{"compound": "AgIrS2", "space_group": "P2/c, #13", "method": "r2SCAN", "minimum Ir–S interatomic distance [Å]": 2.36, "minimum Ag–S interatomic distance [Å]": 2.41}